Ba2 Cu2 F12 V1 (P$\bar{1}$, triclinic) was studied in r2SCAN+U, where its E_above_hull equals 7 meV per atom and its ρ equals 4.94 g/cc.

Cu1 Na1 Pa1 S3 (Cmcm, orthorhombic) was studied in r2SCAN meta-GGA, where its E_above_hull equals 14 meV per atom, its cohesive energy equals 4.82 eV/atom, its ρ equals 5.18 g/cc and its formation energy with SOC equals -1.444 eV/atom.

Within r2SCAN+U, F6 Mn1 Sr1 (Fm$\bar{3}$m, cubic) is found to have an E_above_hull of 48 meV per atom and a ρ of 2.85 g/cc. When F6 Mn1 Sr1 (BaGeF6 type, R-3m) is measured, the density is 4.43 g/cm³ (powder, X-ray density).

Cu1 K1 Mg1 S2 (P2/c, monoclinic) was studied in r2SCAN meta-GGA, where its E_above_hull equals 21 meV per atom, its cohesive energy equals 3.65 eV/atom and its ρ equals 2.69 g/cc.

C16H16S2 (P21/c) was studied in r2SCAN+rVV10, where its E_above_hull equals 150 meV per atom, its cohesive energy equals 4.91 eV/atom and its ρ equals 1.35 g/cc.

C$_{12}$H$_{14}$O$_4$Zn (Cc, monoclinic) was studied in r2SCAN+rVV10, where its E_above_hull equals 95 meV per atom, its cohesive energy equals 4.87 eV/atom and its ρ equals 1.84 g/cc.

Within r2SCAN+rVV10, Au1 Ba1 Np1 Te3 (Cmcm, orthorhombic) is found to have an E_above_hull of 0.0 meV per atom, a cohesive energy of 4.40 eV/atom and a ρ of 8.13 g/cc.

Within r2SCAN+rVV10, C$_{12}$H$_8$N$_2$O$_6$S (P2$_1$, monoclinic) is found to have an E_above_hull of 492 meV per atom, a cohesive energy of 4.99 eV/atom and a ρ of 1.72 g/cc.

In1 Na3 S3 (C2/c, monoclinic) was studied in r2SCAN+rVV10, where its E_above_hull equals 17 meV per atom, its cohesive energy equals 3.36 eV/atom and its ρ equals 2.70 g/cc.

K2Pd3S4 (Fddd) was studied in r2SCAN meta-GGA, where its E_above_hull equals 0.0 meV per atom, its cohesive energy equals 3.71 eV/atom and its ρ equals 4.13 g/cc.

Within r2SCAN meta-GGA, O13 S4 Sr1 (C2/c, monoclinic) is found to have an E_above_hull of 0.0 meV per atom, a cohesive energy of 4.40 eV/atom and a ρ of 2.89 g/cc.

NaSn2Cl5 (Pnnm) was studied in r2SCAN+rVV10, where its E_above_hull equals 0.0 meV per atom, its cohesive energy equals 3.28 eV/atom, its ρ equals 3.48 g/cc and its formation energy with SOC equals -1.448 eV/atom.

Within r2SCAN meta-GGA, Ca1 Ce1 Nb2 O8 (I$\bar{4}$, tetragonal) is found to have an E_above_hull of 23 meV per atom, a cohesive energy of 6.72 eV/atom and a ρ of 5.41 g/cc.

Within r2SCAN+U, Ca2 Mn1 O6 Ta1 (P$\bar{1}$, triclinic) is found to have an E_above_hull of 21 meV per atom, a ρ of 5.80 g/cc and a formation energy with SOC of -3.071 eV/atom. In the lab, CaMn0.5Ta0.5O3 (alloy, orthorhombic perovskite, Pnma) shows a density of 5.811 g/cm³ (X-ray density).

Within r2SCAN+U, Cl6 Na1 Pu1 Tl2 (P2$_1$/c, monoclinic) is found to have an E_above_hull of 23 meV per atom and a ρ of 4.95 g/cc.

Within r2SCAN+U, Mo1 O8 P2 Sr1 (P$\bar{1}$, triclinic) is found to have an E_above_hull of 98 meV per atom and a ρ of 3.80 g/cc.

Ce3 Rb4 Te8 U1 (R$\bar{3}$m, rhombohedral) was studied in r2SCAN+rVV10, where its E_above_hull equals 0.0 meV per atom, its cohesive energy equals 4.21 eV/atom, its ρ equals 5.30 g/cc and its formation energy with SOC equals -1.535 eV/atom.

scheelite-type erbium orthovanadate was studied in r2SCAN meta-GGA (remark: 4f levels left out), where its E_above_hull equals 22 meV per atom and its ρ equals 6.81 g/cc.

Within r2SCAN meta-GGA, Fe1 Mo1 Sn1 (F$\bar{4}$3m, cubic) is found to have an E_above_hull of 228 meV per atom, a cohesive energy of 4.29 eV/atom, a ρ of 9.00 g/cc and a formation energy with SOC of 0.228 eV/atom.

Within r2SCAN+rVV10, Ba2OClF (P3m1) is found to have an E_above_hull of 20 meV per atom, a cohesive energy of 5.24 eV/atom and a ρ of 4.65 g/cc.

Within r2SCAN+rVV10, Ca1 Cd2 Cl6 (R3, rhombohedral) is found to have an E_above_hull of 43 meV per atom, a cohesive energy of 3.26 eV/atom and a ρ of 3.42 g/cc.

Bi2 Mg1 Mn1 O6 (P2$_1$/c, monoclinic) was studied in r2SCAN+U, where its E_above_hull equals 18 meV per atom, its ρ equals 8.44 g/cc and its formation energy with SOC equals -1.763 eV/atom.

Cl6 K2 Mn1 Sn1 (P$\bar{1}$, triclinic) was studied in r2SCAN+U+rVV10, where its E_above_hull equals 40 meV per atom, its ρ equals 2.79 g/cc and its formation energy with SOC equals -1.719 eV/atom.

Within r2SCAN+rVV10, Ag1 La1 Pb2 S4 (Cmcm, orthorhombic) is found to have an E_above_hull of 62 meV per atom, a cohesive energy of 4.34 eV/atom, a ρ of 6.60 g/cc and a formation energy with SOC of -1.042 eV/atom.